Calculated properties

Within HSE06 hybrid DFT, nitrogen at the oxygen position in a-SnO2 (mean over sites) (remark: this method missed its lab check; a learned potential made the glass; often inside a band) is found to have a vertical trap level above the valence band edge for q = 0 → -1 of 2.86 eV and an energy separation from the vertical 0 → -1 level up to the conduction band edge of -0.55 eV.
Carbon in an interstitial position in a-LaAlO3 (mean over sites) was studied in HSE06 hybrid DFT (remark: this method missed its lab check; a learned potential made the glass), where its vertical trap level above the valence band edge for q = +1 → +2 equals 2.05 eV, its energy separation from the vertical +1 → +2 level up to the conduction band edge equals 3.22 eV, its vertical trap level above the valence band edge for q = 0 → +1 equals 1.90 eV, its energy separation from the vertical 0 → +1 level up to the conduction band edge equals 3.37 eV, its vertical trap level above the valence band edge for q = 0 → -1 equals 4.89 eV and its energy separation from the vertical 0 → -1 level up to the conduction band edge equals 0.38 eV.
Within HSE06 hybrid DFT, tungsten at the hafnium position in a-Hf2Si2N2O5 (mean over sites) (remark: this method missed its lab check in oxides; a learned potential made the glass) is found to have a vertical trap level above the valence band edge for q = +2 → +1 of 3.03 eV, an energy separation from the vertical +2 → +1 level up to the conduction band edge of 1.36 eV, a vertical trap level above the valence band edge for q = +1 → +2 of 0.94 eV, an energy separation from the vertical +1 → +2 level up to the conduction band edge of 3.44 eV, a vertical trap level above the valence band edge for q = +1 → 0 of 3.79 eV and an energy separation from the vertical +1 → 0 level up to the conduction band edge of 0.64 eV.